Computed values

| Compound | Symmetry | System | Functional | Remark | Result | measured |
|---|---|---|---|---|---|---|
| zincblende AlAs | F-43m, No. 216 | titanium on the aluminum site | hybrid DFT (HSE06) | - | emission linewidth at 300 K for electron capture by the +1 charge state 0.25 eV | - |
| Cr$_3$RhTe$_8$ | R-3m, No. 166 | - | r2SCAN+rVV10 | - | Cr 3d orbital occupancy per atom 5.0; occupied Cr 3d band center relative to the Fermi level -1.83 eV; Rh 4d orbital occupancy per atom 8.3; occupied Rh 4d band center relative to the Fermi level -2.57 eV; Te 5s orbital occupancy per atom 1.8; occupied Te 5s band center relative to the Fermi level -10.97 eV | - |
| Fr2PbF4 | I4/mmm | - | DFT (r2SCAN) | - | nearest-neighbour Pb–F distance 2.42 Å; nearest-neighbour Fr–F distance 2.96 Å | - |
| SrCu$_3$O$_4$ | Pm-3n, No. 223 | - | DFT (r2SCAN) | - | magnetic moment 0.0 μB/atom | - |
| CuHf$_{23}$N$_{12}$ | Pmm2, No. 25 | spin polarization neglected | DFT (r2SCAN) | - | heat of formation -1.3 eV atom⁻¹ | - |
| ZrSnS$_4$ | Pmn2$_1$, No. 31 | - | r2SCAN+rVV10 | - | ΔE$_{hull}$ 68 meV per atom; cohesive energy 4.72 eV atom⁻¹; mass density 4.02 g/cc; formation energy with SOC -1.088 eV atom⁻¹ | - |
| Ta$_5$Fe | P4/mmm, No. 123 | -2.4% biaxial strain parallel to (100) | DFT-LDA | - | theoretical bandgap energy 0.0 eV | - |
| Sr3BCNCl2 | Pnma | at 300 K | DFT (r2SCAN) | - | median speed of the phonons responsible for heat conduction along the easiest heat-flow direction 1.7 km/s; median phonon lifetime (heat-carrying modes, κ$_{max}$ direction) 3.8 ps | - |
| ZrAu3 | Pmmn | (011) surface | DFT (r2SCAN) | - | γ$_{surf}$ 1.2 J m⁻² | - |
| RhTeS$_2$(11-20) | R-3m, No. 166 | 3.5 Å thin film | r2SCAN+D3(BJ)-ATM+SOC | - | work function Φ 5.1 eV | - |
| Pb$_4$CdS$_3$Se$_2$(100) | I4mm, No. 107 | 8.4 Å thin film | TASK | - | CBM depth below vacuum 2.6 eV | - |
| Pnma Co2Si(001) on P3121 Te(10-10) | - | - | r2SCAN+rVV10 | - | shortest interfacial contact distance 2.41 Å; interfacial dipole 0.07 eV | - |
| Y$_3$Mg | P4/mmm, No. 123 | - | DFT (r2SCAN) | - | number of interstitial electrons per formula unit 0.07 | - |
| Ti3Se2S4 | C2/m | - | r2SCAN+D4 | - | shear modulus of elasticity 26 GPa; Young modulus 62 GPa | - |
| BaCa$_2$Al$_9$ | R-3m, No. 166 | - | DFT (r2SCAN) | - | ε′(633 nm) -13; optical dielectric constant (imaginary part, 633 nm) 23 | - |
| AgBiOS | P4/nmm | - | DFT (r2SCAN) | - | ΔE$_{hull}$ 11 meV per atom; cohesive energy 3.44 eV atom⁻¹; mass density 8.48 g/cc; formation energy with SOC -0.594 eV atom⁻¹ | - |
| VCr$_3$Se$_5$S | P1, No. 1 | - | MACE-MPA-0 (machine-learned potential) | - | heat of formation -0.6 eV atom⁻¹ | - |
| interface between V(110) and B-type pentoxide-type Ta$_2$O$_5$(111) | - | - | r2SCAN+rVV10 with HSE06 band edges | - | n-type SBH 0.49 eV | - |
| amorphous Sb44Te56 | - | - | r2SCAN+rVV10 | a learned potential made the glass | average Born effective charge of Sb 2.91 e; average Born effective charge of Te -2.29 e | - |
| LaYCo$_2$O$_6$ | Pmc2$_1$, No. 26 | - | r2SCAN+U | - | Pugh's ductility index (B/G) 1.89; longitudinal wave velocity 7.13 km/s; transverse elastic wave velocity v$_t$ 3.97 km/s; average sound velocity 4.42 km/s; Debye temperature T$_D$ 597 K; κ$_{ph}$,min 1.7 W/mK | - |
| Hf$_3$CuZn$_2$ | P4/mmm, No. 123 | - | hybrid DFT (HSE06) | - | lowest zone-center optical phonon frequency (negative if imaginary) 76.84 1/cm | - |
| Hf2Co2In | - | (100) film, about 7 Å thick (on the ordered crystal's own axes) | HSEsol | - | electronic DOS in a window of about ±0.2 eV centered on the Fermi energy 0.499 states/eV per atom | - |
| LiHf$_2$N$_3$ | P-3m1, No. 164 | - | PET-OMAD-S (machine-learned potential) | - | heat of formation -1.7 eV atom⁻¹ | - |
| LaNi | Cmcm, No. 63 | - | PBE0 | - | heat of formation -0.3 eV atom⁻¹ | formation enthalpy -49.6 kJ/mol (298 K, high temperature calorimetry) |